Simulation summary

V5TiSb2 (P-4m2, no. 115) / r2SCAN+D3(BJ)+SOC / DOS within ~0.4 eV of EF: 0.999 states/eV per atom
Ga3Al2Zn2Ba (Cm, no. 8) / HSE06 / DOS within ~0.4 eV of EF: 0.220 states/eV per atom
AlAu2U (Pnma, no. 62) / r2SCAN (remark: not the ground state) / DOS within ~0.4 eV of EF: 0.875 states/eV per atom / degree of spin polarisation around EF: 47.97 % / maximum local spin moment: 2.499 μ_B
Ti8VMo (P4/m), 1 + 1 superlattice / revTPSS / DOS within ~0.4 eV of EF: 1.743 states/eV per atom
V9Ti4 (R-3m, no. 166), neutral vanadium vacancy (14-fold site), 52-atom cell / LDA / DOS within ~0.4 eV of EF: 1.509 states/eV per atom
Ba2Ag4Ga3Al (C222), neutral Ag vacancy (site 1 of 3), 30-atom cell / r2SCAN+SOC / DOS within ~0.4 eV of EF: 0.562 states/eV per atom
ScCaBa2Sb2 (P-4m2, no. 115) / PBEsol (remark: doubtful: the average over energy may be far from the value at the Fermi level itself, and can even change the other way) / DOS within ~0.4 eV of EF: 1.320 states/eV per atom
ordered Hf2Ge0.5Si0.5 (I422, no. 97), neutral Hf vacancy, 24-atom cell / r2SCAN / DOS within ~0.4 eV of EF: 0.627 states/eV per atom
IrPtSi (F-43m), Ge substituting for Si, 1 in 8 / r2SCAN / DOS within ~0.4 eV of EF: 0.308 states/eV per atom
Co2Ni3Si10 (I4/mmm), Ge substituting for Si (site 1 of 3), 2.5% Ge / r2SCAN / DOS within ~0.4 eV of EF: 0.160 states/eV per atom
A15 W, substitutional Zr dopant (12-fold site), 1 in 32 / PBEsol / DOS within ~0.4 eV of EF: 0.481 states/eV per atom
Cd8RhU2 (P4/mmm, no. 123) / PBEsol / DOS within ~0.4 eV of EF: 1.116 states/eV per atom
Mg2NbZr3C2 (P-6m2, no. 187) / HSE03 / DOS within ~0.4 eV of EF: 0.544 states/eV per atom
ZnRh9Mg2 (P4/mmm, no. 123), substitutional Cu impurity at the Rh site (site 1 of 4), 1 in 36 / r2SCAN / DOS within ~0.4 eV of EF: 1.031 states/eV per atom
LaCu2F8 (I422) / LDA / DOS within ~0.4 eV of EF: 0.255 states/eV per atom / degree of spin polarisation around EF: 93.23 % / maximum local spin moment: 0.346 μ_B
CdZnZr4O (P-1, no. 2) / HSE06 / DOS within ~0.4 eV of EF: 0.561 states/eV per atom / ΔH_mix relative to Zr4Zn2O (C2/m) and Zr4Cd2O (C2/m): 14.62 meV per atom